First-principles data

Formula	Symmetry	Case	Functional	Remark	Result
La3PtTe2	I4/mmm	-	r2SCAN+rVV10	-	mean interband ε2 from 800 to 2500 nm 10
Mg2MnMoO6	P1	-	r2SCAN+U	-	Curie Weiss temperature 107 K
tetragonal lanthanum oxide fluoride	P4/nmm	missing oxygen atom	r2SCAN with HSE06 band edges	further charges may be stable	transition level above valence band (+2/+1) 3.56 eV; transition level below conduction band (+2/+1) 2.80 eV; transition level above valence band (+1/0) 4.71 eV; transition level below conduction band (+1/0) 1.65 eV; transition level above valence band (0/-1) 5.47 eV; transition level below conduction band (0/-1) 0.89 eV
anatase TiO2	I41/amd	interstitial Fe	DFT-HSE06	further charges may be stable	transition level above valence band (+4/+3) 1.24 eV; transition level below conduction band (+4/+3) 2.44 eV; transition level above valence band (+3/+2) 2.64 eV; transition level below conduction band (+3/+2) 1.04 eV; transition level above valence band (+2/+1) 3.62 eV; transition level below conduction band (+2/+1) 0.06 eV
Ba2CaV2O8	R-3m	(01-15) surface, ending in O over 2 O, O and Ba2CaV2, from the bulk band edges	DFT-r2SCAN	-	surface ionization energy 6.70 eV
BaHBrCl	Pm	at 1 GPa	DFT-HSE06	-	calculated band gap 6.35 eV
KNbS2	P63/mmc	phosphorus dopant on a sulfur site, in the growth that favours it most	r2SCAN with HSE06 band edges	-	formation energy with Fermi level in mid gap 1.27 eV
TiNbO4	C2/m	-	r2SCAN+U	-	field gradient Vzz (Ti) 7.94 ×10²¹ V/m²; field gradient's asymmetry (Ti) 0.26; quadrupole coupling size (Ti) 47.4 MHz; highest NQR line (Ti) 10.1 MHz; field gradient Vzz (Nb) 2.74 ×10²¹ V/m²; field gradient's asymmetry (Nb) 0.89
Ta2FeIr2NiZn2	P-4m2	neutral missing nickel atom, 32-atom cell	DFT-r2SCAN	-	density of states within about 0.4 eV of the Fermi level 0.515 states/eV per atom
Sr2Co2O5	Ima2	-	revTPSS	-	formation energy -1.81 eV per atom
Ca2Al3Sn	R-3m	(10-11) slab	DFT-r2SCAN	-	surface energy 0.94 J/m²
Cs4Sc6CCl13	I41/amd	-	DFT-HSE06	-	calculated band gap 0.31 eV